Ba2Cd2As3 (C2/m), valence-band holes
functional: HSE06 + spin-orbit coupling
thermoelectric power at 900 K and a carrier density of 1e+18 cm⁻³: 130 μV/K
thermoelectric power at 900 K and a carrier density of 1e+19 cm⁻³: 358 μV/K
thermoelectric power at 900 K and a carrier density of 1e+20 cm⁻³: 184 μV/K
thermoelectric power at 900 K and a carrier density of 1e+21 cm⁻³: 36 μV/K

MgCuP (Pnma), CB electrons
functional: HSE06 + spin-orbit coupling
thermoelectric power at 900 K and a carrier density of 1e+18 cm⁻³: -89 μV/K
thermoelectric power at 900 K and a carrier density of 1e+19 cm⁻³: -286 μV/K
thermoelectric power at 900 K and a carrier density of 1e+20 cm⁻³: -165 μV/K

indium metaphosphate (Cc), valence-band holes
functional: HSE06 + spin-orbit coupling
remark: The holes are so heavy that they may hop rather than move in bands, which the calculation assumes
thermoelectric power at 900 K and a carrier density of 1e+18 cm⁻³: 831 μV/K
thermoelectric power at 900 K and a carrier density of 1e+19 cm⁻³: 633 μV/K
thermoelectric power at 900 K and a carrier density of 1e+20 cm⁻³: 435 μV/K
thermoelectric power at 900 K and a carrier density of 1e+21 cm⁻³: 237 μV/K

MgZrO3 (R-3), holes
functional: r2SCAN + spin-orbit coupling
thermoelectric power at 900 K and a carrier density of 1e+18 cm⁻³: 903 μV/K
thermoelectric power at 900 K and a carrier density of 1e+19 cm⁻³: 704 μV/K
thermoelectric power at 900 K and a carrier density of 1e+20 cm⁻³: 506 μV/K
thermoelectric power at 900 K and a carrier density of 1e+21 cm⁻³: 308 μV/K

strontium hydroxychloride (P63mc), CB electrons
functional: HSE06 + spin-orbit coupling
thermoelectric power at 900 K and a carrier density of 1e+18 cm⁻³: -523 μV/K
thermoelectric power at 900 K and a carrier density of 1e+19 cm⁻³: -327 μV/K
thermoelectric power at 900 K and a carrier density of 1e+20 cm⁻³: -148 μV/K

CdIn4As4Se (R3m), valence-band holes
functional: HSE06 + spin-orbit coupling
thermoelectric power at 900 K and a carrier density of 1e+18 cm⁻³: -129 μV/K
thermoelectric power at 900 K and a carrier density of 1e+19 cm⁻³: 294 μV/K
thermoelectric power at 900 K and a carrier density of 1e+20 cm⁻³: 197 μV/K
thermoelectric power at 900 K and a carrier density of 1e+21 cm⁻³: 93 μV/K

BaThBr6 (Pmma), valence-band holes
functional: r2SCAN + spin-orbit coupling
thermoelectric power at 900 K and a carrier density of 1e+18 cm⁻³: 769 μV/K
thermoelectric power at 900 K and a carrier density of 1e+19 cm⁻³: 571 μV/K
thermoelectric power at 900 K and a carrier density of 1e+20 cm⁻³: 374 μV/K
thermoelectric power at 900 K and a carrier density of 1e+21 cm⁻³: 183 μV/K

BGGSe (P1), valence-band holes
functional: HSE06 + spin-orbit coupling
thermoelectric power at 900 K and a carrier density of 1e+18 cm⁻³: 744 μV/K
thermoelectric power at 900 K and a carrier density of 1e+19 cm⁻³: 545 μV/K
thermoelectric power at 900 K and a carrier density of 1e+20 cm⁻³: 350 μV/K
thermoelectric power at 900 K and a carrier density of 1e+21 cm⁻³: 170 μV/K

lanthanum oxyorthosilicate (C2/c), CB electrons
functional: HSE06 + spin-orbit coupling
thermoelectric power at 900 K and a carrier density of 1e+18 cm⁻³: -588 μV/K
thermoelectric power at 900 K and a carrier density of 1e+19 cm⁻³: -390 μV/K
thermoelectric power at 900 K and a carrier density of 1e+20 cm⁻³: -198 μV/K
thermoelectric power at 900 K and a carrier density of 1e+21 cm⁻³: -22 μV/K

SnP4 (P21/c), valence-band holes
functional: r2SCAN + spin-orbit coupling
remark: The undoped crystal's own electrons and holes change the coefficient by 10 μV/K or more up to 10²⁰ per cm³ at 300 K, up to 10²⁰ at 600 K and up to 10²¹ at 900 K, and the second set's often at heavier doping and lower temperature too. Those values, of which some even have their sign reversed, hang on the overlap, and on giving electrons and holes the same relaxation time. r2SCAN can close a real gap. HSE06 gives these bands no gap
thermoelectric power at 900 K and a carrier density of 1e+18 cm⁻³: -7 μV/K
thermoelectric power at 900 K and a carrier density of 1e+19 cm⁻³: -6 μV/K
thermoelectric power at 900 K and a carrier density of 1e+20 cm⁻³: 2 μV/K
thermoelectric power at 900 K and a carrier density of 1e+21 cm⁻³: 53 μV/K

KPb2Br5 (I4/mcm), electrons
functional: r2SCAN + spin-orbit coupling
thermoelectric power at 900 K and a carrier density of 1e+18 cm⁻³: -665 μV/K
thermoelectric power at 900 K and a carrier density of 1e+19 cm⁻³: -467 μV/K
thermoelectric power at 900 K and a carrier density of 1e+20 cm⁻³: -272 μV/K
thermoelectric power at 900 K and a carrier density of 1e+21 cm⁻³: -106 μV/K

Bi2O3 (P21/c), electrons
functional: r2SCAN + spin-orbit coupling
thermoelectric power at 900 K and a carrier density of 1e+18 cm⁻³: -739 μV/K
thermoelectric power at 900 K and a carrier density of 1e+19 cm⁻³: -541 μV/K
thermoelectric power at 900 K and a carrier density of 1e+20 cm⁻³: -343 μV/K
thermoelectric power at 900 K and a carrier density of 1e+21 cm⁻³: -145 μV/K

potassium hexafluorotitanate (P-3m1), CB electrons
functional: r2SCAN + spin-orbit coupling
remark: The electrons are so heavy that they may hop rather than move in bands, which the calculation assumes
thermoelectric power at 900 K and a carrier density of 1e+18 cm⁻³: -921 μV/K
thermoelectric power at 900 K and a carrier density of 1e+19 cm⁻³: -723 μV/K
thermoelectric power at 900 K and a carrier density of 1e+20 cm⁻³: -524 μV/K
thermoelectric power at 900 K and a carrier density of 1e+21 cm⁻³: -324 μV/K

HfSn(PO4)2 (C2/m), CB electrons
functional: r2SCAN + spin-orbit coupling
thermoelectric power at 900 K and a carrier density of 1e+18 cm⁻³: -799 μV/K
thermoelectric power at 900 K and a carrier density of 1e+19 cm⁻³: -600 μV/K
thermoelectric power at 900 K and a carrier density of 1e+20 cm⁻³: -401 μV/K
thermoelectric power at 900 K and a carrier density of 1e+21 cm⁻³: -199 μV/K

CuP4N7 (Pmn21), CB electrons
functional: r2SCAN + spin-orbit coupling
thermoelectric power at 900 K and a carrier density of 1e+18 cm⁻³: -787 μV/K
thermoelectric power at 900 K and a carrier density of 1e+19 cm⁻³: -589 μV/K
thermoelectric power at 900 K and a carrier density of 1e+20 cm⁻³: -391 μV/K
thermoelectric power at 900 K and a carrier density of 1e+21 cm⁻³: -192 μV/K

Cs2GeCl6 (Fm-3m), electrons
functional: r2SCAN + spin-orbit coupling
thermoelectric power at 900 K and a carrier density of 1e+18 cm⁻³: -579 μV/K
thermoelectric power at 900 K and a carrier density of 1e+19 cm⁻³: -382 μV/K
thermoelectric power at 900 K and a carrier density of 1e+20 cm⁻³: -194 μV/K
thermoelectric power at 900 K and a carrier density of 1e+21 cm⁻³: -54 μV/K

Cs2Hg3Sn2S8 (P-1), holes
functional: HSE06 + spin-orbit coupling
thermoelectric power at 900 K and a carrier density of 1e+18 cm⁻³: 736 μV/K
thermoelectric power at 900 K and a carrier density of 1e+19 cm⁻³: 538 μV/K
thermoelectric power at 900 K and a carrier density of 1e+20 cm⁻³: 341 μV/K
thermoelectric power at 900 K and a carrier density of 1e+21 cm⁻³: 158 μV/K

Sc3O3(PO4) (R3m), valence-band holes
functional: HSE06 + spin-orbit coupling
thermoelectric power at 900 K and a carrier density of 1e+18 cm⁻³: 848 μV/K
thermoelectric power at 900 K and a carrier density of 1e+19 cm⁻³: 650 μV/K
thermoelectric power at 900 K and a carrier density of 1e+20 cm⁻³: 451 μV/K
thermoelectric power at 900 K and a carrier density of 1e+21 cm⁻³: 254 μV/K

ilmenite-type ZnSnO3 (R-3), holes
functional: r2SCAN + spin-orbit coupling
thermoelectric power at 900 K and a carrier density of 1e+18 cm⁻³: 900 μV/K
thermoelectric power at 900 K and a carrier density of 1e+19 cm⁻³: 701 μV/K
thermoelectric power at 900 K and a carrier density of 1e+20 cm⁻³: 503 μV/K
thermoelectric power at 900 K and a carrier density of 1e+21 cm⁻³: 305 μV/K

barium peroxide (C2/c), CB electrons
functional: r2SCAN + spin-orbit coupling
thermoelectric power at 900 K and a carrier density of 1e+18 cm⁻³: -694 μV/K
thermoelectric power at 900 K and a carrier density of 1e+19 cm⁻³: -496 μV/K
thermoelectric power at 900 K and a carrier density of 1e+20 cm⁻³: -302 μV/K
thermoelectric power at 900 K and a carrier density of 1e+21 cm⁻³: -136 μV/K

BaY6Si3B6O24F2 (P3m1), CB electrons
functional: r2SCAN + spin-orbit coupling
thermoelectric power at 900 K and a carrier density of 1e+18 cm⁻³: -650 μV/K
thermoelectric power at 900 K and a carrier density of 1e+19 cm⁻³: -453 μV/K
thermoelectric power at 900 K and a carrier density of 1e+20 cm⁻³: -260 μV/K
thermoelectric power at 900 K and a carrier density of 1e+21 cm⁻³: -102 μV/K

thallium gallium diselenide (I4/mcm), valence-band holes
functional: r2SCAN + spin-orbit coupling
remark: The undoped crystal's own electrons and holes change the coefficient by 10 μV/K or more up to 10¹⁸ per cm³ at 600 K and up to 10¹⁹ at 900 K, and the second set's often at heavier doping and lower temperature too. Those values hang on the gap, and on giving electrons and holes the same relaxation time. r2SCAN usually makes a gap too narrow. HSE06 gives these bands a gap of 0.73 eV
thermoelectric power at 900 K and a carrier density of 1e+18 cm⁻³: 13 μV/K
thermoelectric power at 900 K and a carrier density of 1e+19 cm⁻³: 355 μV/K
thermoelectric power at 900 K and a carrier density of 1e+20 cm⁻³: 222 μV/K
thermoelectric power at 900 K and a carrier density of 1e+21 cm⁻³: 69 μV/K

TlCl2 (I41/a), CB electrons
functional: r2SCAN + spin-orbit coupling
thermoelectric power at 900 K and a carrier density of 1e+18 cm⁻³: -742 μV/K
thermoelectric power at 900 K and a carrier density of 1e+19 cm⁻³: -543 μV/K
thermoelectric power at 900 K and a carrier density of 1e+20 cm⁻³: -345 μV/K
thermoelectric power at 900 K and a carrier density of 1e+21 cm⁻³: -144 μV/K

elpasolite-type (NH4)2NaGaF6, valence-band holes
functional: HSE06 + spin-orbit coupling
remark: The holes are so heavy that they may hop rather than move in bands, which the calculation assumes
thermoelectric power at 900 K and a carrier density of 1e+18 cm⁻³: 925 μV/K
thermoelectric power at 900 K and a carrier density of 1e+19 cm⁻³: 727 μV/K
thermoelectric power at 900 K and a carrier density of 1e+20 cm⁻³: 529 μV/K
thermoelectric power at 900 K and a carrier density of 1e+21 cm⁻³: 330 μV/K

BaSnSi2O6 (Cmcm), valence-band holes
functional: HSE06 + spin-orbit coupling
remark: The holes are so heavy that they may hop rather than move in bands, which the calculation assumes
thermoelectric power at 900 K and a carrier density of 1e+18 cm⁻³: 818 μV/K
thermoelectric power at 900 K and a carrier density of 1e+19 cm⁻³: 620 μV/K
thermoelectric power at 900 K and a carrier density of 1e+20 cm⁻³: 421 μV/K
thermoelectric power at 900 K and a carrier density of 1e+21 cm⁻³: 221 μV/K

Cu2CdGeTeS3 (Cm), valence-band holes
functional: HSE06 + spin-orbit coupling
thermoelectric power at 900 K and a carrier density of 1e+18 cm⁻³: 712 μV/K
thermoelectric power at 900 K and a carrier density of 1e+19 cm⁻³: 520 μV/K
thermoelectric power at 900 K and a carrier density of 1e+20 cm⁻³: 326 μV/K
thermoelectric power at 900 K and a carrier density of 1e+21 cm⁻³: 150 μV/K

lutetium scandate (P63/mmc), valence-band holes
functional: r2SCAN + spin-orbit coupling
thermoelectric power at 900 K and a carrier density of 1e+18 cm⁻³: 818 μV/K
thermoelectric power at 900 K and a carrier density of 1e+19 cm⁻³: 619 μV/K
thermoelectric power at 900 K and a carrier density of 1e+20 cm⁻³: 422 μV/K
thermoelectric power at 900 K and a carrier density of 1e+21 cm⁻³: 235 μV/K

Bi2Hg3S2Cl8 (C2/m), electrons
functional: HSE06 + spin-orbit coupling
thermoelectric power at 900 K and a carrier density of 1e+18 cm⁻³: -714 μV/K
thermoelectric power at 900 K and a carrier density of 1e+19 cm⁻³: -515 μV/K
thermoelectric power at 900 K and a carrier density of 1e+20 cm⁻³: -316 μV/K
thermoelectric power at 900 K and a carrier density of 1e+21 cm⁻³: -112 μV/K

CdSnF6 (R-3), holes
functional: r2SCAN + spin-orbit coupling
thermoelectric power at 900 K and a carrier density of 1e+18 cm⁻³: 897 μV/K
thermoelectric power at 900 K and a carrier density of 1e+19 cm⁻³: 699 μV/K
thermoelectric power at 900 K and a carrier density of 1e+20 cm⁻³: 500 μV/K
thermoelectric power at 900 K and a carrier density of 1e+21 cm⁻³: 301 μV/K

anorthite (CaAl2Si2O8) (P-1), electrons
functional: r2SCAN + spin-orbit coupling
thermoelectric power at 900 K and a carrier density of 1e+18 cm⁻³: -541 μV/K
thermoelectric power at 900 K and a carrier density of 1e+19 cm⁻³: -345 μV/K
thermoelectric power at 900 K and a carrier density of 1e+20 cm⁻³: -162 μV/K

C10H14CdN4O4 (P-1), CB electrons
functional: r2SCAN + spin-orbit coupling
thermoelectric power at 900 K and a carrier density of 1e+18 cm⁻³: -772 μV/K
thermoelectric power at 900 K and a carrier density of 1e+19 cm⁻³: -574 μV/K
thermoelectric power at 900 K and a carrier density of 1e+20 cm⁻³: -375 μV/K
thermoelectric power at 900 K and a carrier density of 1e+21 cm⁻³: -177 μV/K

P2TeSe6 (R3), electrons
functional: HSE06 + spin-orbit coupling
thermoelectric power at 900 K and a carrier density of 1e+18 cm⁻³: -734 μV/K
thermoelectric power at 900 K and a carrier density of 1e+19 cm⁻³: -538 μV/K
thermoelectric power at 900 K and a carrier density of 1e+20 cm⁻³: -341 μV/K
thermoelectric power at 900 K and a carrier density of 1e+21 cm⁻³: -152 μV/K